First-principles data

| Crystal | Space group | System | Method | Remark | Result |
|---|---|---|---|---|---|
| Mg<sub>18</sub>Al<sub>11</sub> | Cm, no. 8 | - | r2SCAN meta-GGA | - | bulk modulus 53 GPa |
| SrHI | P4/nmm | - | r2SCAN+rVV10 | - | highest phonon frequency 1001 cm-1; highest longitudinal phonon frequency at gamma 1001 cm-1; mean phonon frequency 341 cm-1; Debye temperature of the mean phonon frequency 655 K; widest phonon gap 594 cm-1; zero point energy 63.5 meV/atom |
| FeNi<sub>5</sub> | C2/m, no. 12 | - | r2SCAN meta-GGA | metallic, and in good metals electrons carry most of the heat | bulk over shear modulus 2.14; longitudinal sound speed 6.18 km/s; transverse sound speed 3.31 km/s; mean sound speed 3.70 km/s; Debye temperature 500 K; minimum lattice thermal conductivity 1.5 W/(m K) |
| MgZr<sub>2</sub> | R-3m, no. 166 | - | r2SCAN meta-GGA | - | superconducting temperature at other mu star (0.10) 2.1 K; superconducting temperature at other mu star (0.16) 0.74 K |
| KGaSi<sub>3</sub>O<sub>8</sub> feldspar | P-1, no. 2 | - | r2SCAN meta-GGA | - | electrons per atom (filled shells, K 3p) 6.0; band centre from the valence band top (filled shells, K 3p) -10.69 eV; electrons per atom (filled shells, Ga 4s) 0.5; band centre from the valence band top (filled shells, Ga 4s) -6.01 eV; electrons per atom (filled shells, Ga 4p) 0.8; band centre from the valence band top (filled shells, Ga 4p) -3.43 eV |
| beta-HfNBr | R-3m, no. 166 | p-type conduction | r2SCAN+SOC | - | Seebeck coefficient at 600 K (doping 1e+18 per cm³) 607 μV/K; Seebeck coefficient at 600 K (doping 1e+19 per cm³) 409 μV/K; Seebeck coefficient at 600 K (doping 1e+20 per cm³) 217 μV/K; Seebeck coefficient at 600 K (doping 1e+21 per cm³) 68 μV/K |
| CoAuS<sub>2</sub> | R-3m, no. 166 | electron carriers | r2SCAN+SOC | The undoped crystal's own electrons and holes change the coefficient by 10 μV/K or more up to 10¹⁹ per cm³ at 600 K and up to 10²⁰ at 900 K, and the second set's often at heavier doping and lower temperature too. Those values hang on the gap, and on giving electrons and holes the same relaxation time. r2SCAN usually makes a gap too narrow. HSE06 gives these bands a gap of 1.19 eV | Seebeck coefficient at 900 K (doping 1e+18 per cm³) -189 μV/K; Seebeck coefficient at 900 K (doping 1e+19 per cm³) -283 μV/K; Seebeck coefficient at 900 K (doping 1e+20 per cm³) -337 μV/K; Seebeck coefficient at 900 K (doping 1e+21 per cm³) -171 μV/K |
| Na<sub>3</sub>Sc<sub>3</sub>PaSe<sub>8</sub> | R-3m, no. 166 | - | r2SCAN+rVV10 | - | electron effective mass 0.88 m_e |
| C<sub>22</sub>H<sub>24</sub>CuN<sub>6</sub>O<sub>10</sub> | P-1, no. 2 | - | r2SCAN+SOC | - | orbital moments (spins along [1 0.83 0.35], Cu) 0.022 μB; orbital moments (spins along [−0.83 1 −0.34], Cu) 0.025 μB |
| Ba<sub>2</sub>InSbSe<sub>5</sub> | Cmc2<sub>1</sub>, no. 36 | Va<sub>Se</sub>, Wyck. 4a, frac. coords. 0 0.28 0.03, most defect-favoring growth limit | r2SCAN+rVV10 with HSE06 band edges | further charges may be stable; By its imaginary polar vibration the perfect crystal would distort at 0 K, and these numbers are for the undistorted form | formation energy with Fermi level at valence band top (charge +2) -0.33 eV; formation energy with Fermi level at valence band top (charge 0) 1.58 eV |
| Mg2Ni3Zn | P63/mmc | - | r2SCAN meta-GGA | - | interband ε2 (0.5 eV) 69; interband ε2 (0.75 eV) 43; interband ε2 (1 eV) 40; interband ε2 (1.25 eV) 38; interband ε2 (1.5 eV) 27; interband ε2 (2 eV) 16 |
| Cd2SnGeP4 | I-4 | - | r2SCAN meta-GGA | - | static dielectric constant 13.5 |
| CaRh<sub>3</sub>B<sub>2</sub> | P6/mmm, no. 191 | - | r2SCAN meta-GGA | - | rms displacement at 298 K (Ca, c) 0.071 Å; rms displacement at 298 K (Ca, perpendicular to c) 0.102 Å; rms displacement at 298 K (Rh, c) 0.062 Å; rms displacement at 298 K (Rh, perpendicular to c) 0.060 Å; rms displacement at 298 K (B, c) 0.066 Å; rms displacement at 298 K (B, perpendicular to c) 0.077 Å |
| CClP | I4mm, no. 107 | - | HSE06+D3 | - | volume 35.3 Å³/atom |
| CrI<sub>2</sub> | Cmc2<sub>1</sub>, no. 36 | - | r2SCAN+U+rVV10 shifted to the HSE06 gap | - | computed onset above band gap 0.13 eV; onset of direct absorption at 10 per μm 2.67 eV; direct absorption at 589 nm 0.00 per μm; efficiency of an ideal solar cell 0.5 μm thick by direct absorption 9.1 % |
| PdCuZn<sub>2</sub> | P4/mmm, no. 123 | - | r2SCAN meta-GGA | - | computed band gap 0.00 eV |
| Sr<sub>3</sub>Pt<sub>5</sub>In<sub>6</sub> | Pmmn, no. 59 | - | r2SCAN meta-GGA | - | mean Bader charge (Sr) 1.38 e; mean Bader charge (Pt) -1.31 e; mean Bader charge (In) 0.40 e |
| Rb<sub>2</sub>InP<sub>2</sub>S<sub>7</sub> | C2/m, no. 12 | - | r2SCAN+rVV10 | - | electron effective mass 1.00 m_e |
| B2 ScAl | Pm-3m, no. 221 | - | PET-OMATPES (a learned potential that was trained on r2SCAN), at its own relaxed structure and not DFT's | - | formation energy -0.47 eV/atom |
| TiNi2Al | Fm-3m | - | r2SCAN meta-GGA | - | lowest optical phonon at the zone centre (negative if imaginary) 116.2 cm⁻¹ |
| Sc<sub>2</sub>W<sub>2</sub>C<sub>3</sub> | C2/m, no. 12 | - | r2SCAN meta-GGA | - | unscreened plasma energy of free electrons 2.81 eV; least unscreened plasma energy over polarisations 2.42 eV; lowest plasmon 20.25 eV; sunlight absorbed by an opaque piece 50 %; daylight through a 10 nm film 26 %; width of hyperbolic range 0.00 eV |
| Hf<sub>2</sub>CoGe | Amm2, no. 38 | - | r2SCAN meta-GGA | - | states at the Fermi level per eV per atom of its element (Hf 5d) 0.60; states at the Fermi level per eV per atom of its element (Co 3d) 0.51; states at the Fermi level per eV per atom of its element (Ge 4s) 0.006; states at the Fermi level per eV per atom of its element (Ge 4p) 0.13 |
| CaSb<sub>2</sub>Te<sub>4</sub> | R-3m, no. 166 | p-type conduction | r2SCAN+SOC | The undoped crystal's own electrons and holes change the coefficient by 10 μV/K or more up to 10¹⁸ per cm³ at 600 K and up to 10¹⁹ at 900 K, and the second set's often at heavier doping and lower temperature too. Those values, of which some even have their sign reversed, hang on the gap, and on giving electrons and holes the same relaxation time. r2SCAN usually makes a gap too narrow. HSE06 gives these bands a gap of 0.53 eV | Seebeck coefficient at 300 K (doping 1e+18 per cm³) 336 μV/K; Seebeck coefficient at 300 K (doping 1e+19 per cm³) 176 μV/K; Seebeck coefficient at 300 K (doping 1e+20 per cm³) 81 μV/K |
| Hg<sub>3</sub>STe<sub>2</sub> | Cc, no. 9 | - | B3PW91 | - | volume 32.4 Å³/atom |